## orthorhombic Ti3NbSi2 [Cmmm]
OFR2 results
remark: doubtful: it includes the strain energy of another functional's geometry
energy difference ΔE with respect to the Fmm2 ordered configuration: 11.43 meV per atom